At the r²SCAN level, Sc$_3$NiIr$_2$ in P$\bar{3}$m1 shows a convex hull distance ΔE$_{hull}$ of 2 meV/atom, a cohesive energy of 6.09 eV/atom, an electronic density of states at the Fermi level N(E$_F$) of 0.45 per eV per atom, a band value of the electronic specific heat coefficient of 6.36 mJ/(mol K²), a theoretical density of 9.79 g/cm3 and a SOC-corrected formation energy of -0.910 eV/atom. At the PBEsol+DMFT level, Sc$_2$Co$_9$Ga in P4/mmm shows an electronic specific heat coefficient C$_{el}$/T of 130.4 mJ/(mol K²). At the PET-OMat, harmonic, on a structure that the potential relaxed and DFT didn't level, Sc4Si3 in C2/c shows an upper-to-lower edge frequency ratio of the lowest phonon band gap (machine-learning potential, 1 if no gap) of 1.02, a MLIP zero-point energy E$_{ZPE}$ of 40.2 meV/atom and a harmonic lattice entropy at 298 K from ML force field phonons of 188.3 J/(mol K). According to r²SCAN, Y$_2$ScZnN in P4/mmm has a convex hull distance ΔE$_{hull}$ of 63 meV/atom, a cohesive energy of 4.68 eV/atom, an electronic density of states at the Fermi level N(E$_F$) of 0.75 per eV per atom, a band value of the electronic specific heat coefficient of 8.85 mJ/(mol K²) and a theoretical density of 5.00 g/cm3. According to first-order quasi-harmonic phonons in HSE06 (with r²SCAN's k-mesh correction), Sr3As4 in Fdd2 has an average linear thermal expansion coefficient at room temperature (HSE06) of 16.1 ×10⁻⁶ K⁻¹, an average linear CTE (300–1000 K, HSE06) of 16.4 ×10⁻⁶ K⁻¹, an average Grüneisen parameter at room temperature (HSE06) of 1.32, a HSE06-calculated thermal pressure slope α$_V$·K$_T$ at room temperature of 1.84 MPa/K, a Reuss bulk modulus B$_R$ at room temperature (HSE06) of 36.1 GPa and a heat capacity at constant pressure at 300 K by HSE06 of 172.2 J/(mol K). According to r²SCAN, La$_2$Zn$_3$AlGe$_4$ in P$\bar{4}$m2 has a convex hull distance ΔE$_{hull}$ of 80 meV/atom, a cohesive energy of 3.61 eV/atom, an electronic density of states at the Fermi level N(E$_F$) of 0.30 per eV per atom, a band value of the electronic specific heat coefficient of 7.1 mJ/(mol K²) and a theoretical density of 6.49 g/cm3. At the r²SCAN level, VSiP in C2/m shows a convex hull distance ΔE$_{hull}$ of 121 meV/atom, a cohesive energy of 4.73 eV/atom, an electronic density of states at the Fermi level N(E$_F$) of 0.19 per eV per atom, a band value of the electronic specific heat coefficient of 1.32 mJ/(mol K²) and a theoretical density of 4.97 g/cm3. According to PBEsol+DMFT, RuCo2NiPtAl5 in Amm2 has an electronic specific heat coefficient C$_{el}$/T of 16.63 mJ/(mol K²). At the r²SCAN level, SrY$_4$Ag$_5$ in P4/mmm shows a convex hull distance ΔE$_{hull}$ of 18 meV/atom, a cohesive energy of 3.56 eV/atom, an electronic density of states at the Fermi level N(E$_F$) of 0.62 per eV per atom, a band value of the electronic specific heat coefficient of 14.5 mJ/(mol K²) and a theoretical density of 6.57 g/cm3. At the r²SCAN+DMFT at 600 K with a fixed double counting level, AlTi4N3 in P63/mmc shows a magnetic-ion PDOS normalized to the total DOS at the poorer DMFT gap edge (0 when the gap is absent or determined by a wide band) of 0.00 % and an electronic heat capacity coefficient by DMFT of 2.712 mJ/(mol K²). In the lab, it shows a Sommerfeld coefficient of 8.08 mJ/(mol K²). At the r²SCAN level, Pd4PtInGe in P4/mmm shows a convex hull distance ΔE$_{hull}$ of 12 meV/atom, a cohesive energy of 4.55 eV/atom, an electronic density of states at the Fermi level N(E$_F$) of 0.28 per eV per atom, a band value of the electronic specific heat coefficient of 4.69 mJ/(mol K²), a theoretical density of 11.87 g/cm3 and a SOC-corrected formation energy of -0.489 eV/atom. At the a learned potential, harmonic, at constant volume, without any electrons' part, on a structure that the potential relaxed and DFT didn't level, Ba15Sr7GdCrAs16 in P1 shows a constant-volume heat capacity C$_V$ at 298 K (MLIP, harmonic approximation) of 972 J/(mol K). According to r²SCAN, Sr$_2$Pd$_4$GeSb$_3$ in P$\bar{4}$m2 has a convex hull distance ΔE$_{hull}$ of 6 meV/atom, a cohesive energy of 3.95 eV/atom, an electronic density of states at the Fermi level N(E$_F$) of 0.52 per eV per atom, a band value of the electronic specific heat coefficient of 12.4 mJ/(mol K²), a theoretical density of 7.66 g/cm3 and a SOC-corrected formation energy of -0.794 eV/atom. At the r²SCAN+U level, BaFe2O4 in Cmc21 shows a molar heat capacity at constant volume at 50 K of 32.2 J/(mol K), a molar heat capacity at constant volume at 100 K of 70.7 J/(mol K), a molar heat capacity at constant volume at 200 K of 114.8 J/(mol K), a molar heat capacity at constant volume at 298 K of 138.6 J/(mol K), a molar heat capacity at constant volume at 600 K of 163.1 J/(mol K) and a molar heat capacity at constant volume at 1000 K of 170.1 J/(mol K). At the PET-OMAD-S (machine-learned potential) level, LaGe in Pnma shows a lowest optical phonon frequency at Γ (imaginary shown as negative) of 69.12 cm⁻¹, an isotropically averaged linear thermal expansion coefficient (TEC) at room temperature of 16.48 ×10⁻⁶ K⁻¹, a mode-averaged Grüneisen parameter at room temperature of 1.936, a C$_p$ at room temperature of 50.10 J/(mol K) and a S(298.15 K) of 85.84 J/(mol K). At the r²SCAN+rVV10 level, Y$_8$Ge$_3$Te$_4$Se in R$\bar{3}$m shows a convex hull distance ΔE$_{hull}$ of 0.0 meV/atom, a cohesive energy of 5.30 eV/atom, an electronic density of states at the Fermi level N(E$_F$) of 0.26 per eV per atom, a band value of the electronic specific heat coefficient of 9.8 mJ/(mol K²), a theoretical density of 5.82 g/cm3 and a SOC-corrected formation energy of -1.565 eV/atom. At the PBEsol+DMFT level, Zr2MoAu in P4/mmm (+0.75% shear strain between [100] and [001]) shows an electronic specific heat coefficient C$_{el}$/T of 7.264 mJ/(mol K²). According to r²SCAN, Ca$_2$ScTaO$_6$ in P2$_1$/c has an entropy of lattice vibrations at 50 K of 9 J/(mol K), an entropy of lattice vibrations at 100 K of 43 J/(mol K), an entropy of lattice vibrations at 200 K of 125 J/(mol K), an entropy of lattice vibrations at 298 K of 196 J/(mol K), an entropy of lattice vibrations at 600 K of 348 J/(mol K) and an entropy of lattice vibrations at 1000 K of 470 J/(mol K). According to r²SCAN, Ba$_2$Ca$_2$Zn in I4/mmm has a convex hull distance ΔE$_{hull}$ of 28 meV/atom, a cohesive energy of 2.02 eV/atom, an electronic density of states at the Fermi level N(E$_F$) of 0.83 per eV per atom, a band value of the electronic specific heat coefficient of 9.75 mJ/(mol K²) and a theoretical density of 3.19 g/cm3. According to r²SCAN, Sr$_3$SF$_3$ in R$\bar{3}$ has a molar heat capacity at constant volume at 50 K of 42.0 J/(mol K), a molar heat capacity at constant volume at 100 K of 102.9 J/(mol K), a molar heat capacity at constant volume at 200 K of 149.8 J/(mol K), a molar heat capacity at constant volume at 298 K of 162.4 J/(mol K), a molar heat capacity at constant volume at 600 K of 171.5 J/(mol K) and a molar heat capacity at constant volume at 1000 K of 173.6 J/(mol K). At the r²SCAN level, Y3Ir2Pd in P4/mmm shows a convex hull distance ΔE$_{hull}$ of 13 meV/atom, a cohesive energy of 6.01 eV/atom, an electronic density of states at the Fermi level N(E$_F$) of 0.38 per eV per atom, a band value of the electronic specific heat coefficient of 5.34 mJ/(mol K²), a theoretical density of 10.25 g/cm3 and a SOC-corrected formation energy of -0.871 eV/atom. According to r²SCAN, BaIr2Zn3 in Cmcm has a convex hull distance ΔE$_{hull}$ of 8 meV/atom, a cohesive energy of 3.80 eV/atom, an electronic density of states at the Fermi level N(E$_F$) of 0.55 per eV per atom, a band value of the electronic specific heat coefficient of 7.74 mJ/(mol K²), a theoretical density of 10.23 g/cm3 and a SOC-corrected formation energy of -0.351 eV/atom. According to r²SCAN, rooseveltite (BiAsO$_4$) has an entropy of lattice vibrations at 50 K of 16.2 J/(mol K), an entropy of lattice vibrations at 100 K of 45.6 J/(mol K), an entropy of lattice vibrations at 200 K of 98.4 J/(mol K), an entropy of lattice vibrations at 298 K of 139.8 J/(mol K), an entropy of lattice vibrations at 600 K of 228.6 J/(mol K) and an entropy of lattice vibrations at 1000 K of 300.6 J/(mol K). As measured, BiAsO4 (phase not stated) has a standard entropy of 168.07 J/(mol K) (298.15 K). According to r²SCAN, CaAl2C2 in P-3m1 has a molar heat capacity at constant volume at 50 K of 4.5 J/(mol K), a molar heat capacity at constant volume at 100 K of 25.5 J/(mol K), a molar heat capacity at constant volume at 200 K of 66.0 J/(mol K), a molar heat capacity at constant volume at 298 K of 89.5 J/(mol K), a molar heat capacity at constant volume at 600 K of 114.0 J/(mol K) and a molar heat capacity at constant volume at 1000 K of 120.5 J/(mol K). According to r²SCAN, NiPdIn$_2$ in Fm$\bar{3}$m has a convex hull distance ΔE$_{hull}$ of 93 meV/atom, a cohesive energy of 3.70 eV/atom, an electronic density of states at the Fermi level N(E$_F$) of 0.37 per eV per atom, a band value of the electronic specific heat coefficient of 3.48 mJ/(mol K²) and a theoretical density of 10.01 g/cm3. At the r²SCAN+rVV10 level, Sn3Se2S2 in C2/m shows a molar heat capacity at constant volume at 50 K of 72.1 J/(mol K), a molar heat capacity at constant volume at 100 K of 123.9 J/(mol K), a molar heat capacity at constant volume at 200 K of 157.5 J/(mol K), a molar heat capacity at constant volume at 298 K of 166.6 J/(mol K), a molar heat capacity at constant volume at 600 K of 172.2 J/(mol K) and a molar heat capacity at constant volume at 1000 K of 173.6 J/(mol K). At the r²SCAN level, spinel ZnIn$_2$O$_4$ in Fd$\bar{3}$m shows a molar heat capacity at constant volume at 50 K of 22.4 J/(mol K), a molar heat capacity at constant volume at 100 K of 58.1 J/(mol K), a molar heat capacity at constant volume at 200 K of 112.7 J/(mol K), a molar heat capacity at constant volume at 298 K of 140.0 J/(mol K), a molar heat capacity at constant volume at 600 K of 164.5 J/(mol K) and a molar heat capacity at constant volume at 1000 K of 170.8 J/(mol K). At the PBEsol+DMFT level, Cr$_2$Rh$_2$C in R$\bar{3}$m shows an electronic specific heat coefficient C$_{el}$/T of 11.920 mJ/(mol K²). According to r²SCAN, KCuAm2S4 in Cmcm has a convex hull distance ΔE$_{hull}$ of 0.0 meV/atom, a cohesive energy of 4.31 eV/atom, an electronic density of states at the Fermi level N(E$_F$) of 0.60 per eV per atom, a band value of the electronic specific heat coefficient of 11.36 mJ/(mol K²), a theoretical density of 6.24 g/cm3 and a SOC-corrected formation energy of -1.699 eV/atom. According to r²SCAN+U, Mg2Mn3O8 in C2/m has a molar heat capacity at constant volume at 50 K of 13 J/(mol K), a molar heat capacity at constant volume at 100 K of 60 J/(mol K), a molar heat capacity at constant volume at 200 K of 164 J/(mol K), a molar heat capacity at constant volume at 298 K of 228 J/(mol K), a molar heat capacity at constant volume at 600 K of 294 J/(mol K) and a molar heat capacity at constant volume at 1000 K of 313 J/(mol K). According to r²SCAN+rVV10, Cu(OH)F in P2$_1$/c has an entropy of lattice vibrations at 50 K of 4.4 J/(mol K), an entropy of lattice vibrations at 100 K of 17.6 J/(mol K), an entropy of lattice vibrations at 200 K of 45.2 J/(mol K), an entropy of lattice vibrations at 298 K of 68.8 J/(mol K), an entropy of lattice vibrations at 600 K of 120.4 J/(mol K) and an entropy of lattice vibrations at 1000 K of 164.0 J/(mol K). According to r²SCAN, BaCoNiAs$_2$ in I$\bar{4}$m2 has a convex hull distance ΔE$_{hull}$ of 0.0 meV/atom, a cohesive energy of 4.13 eV/atom, an electronic density of states at the Fermi level N(E$_F$) of 0.64 per eV per atom, a band value of the electronic specific heat coefficient of 7.55 mJ/(mol K²) and a theoretical density of 6.74 g/cm3.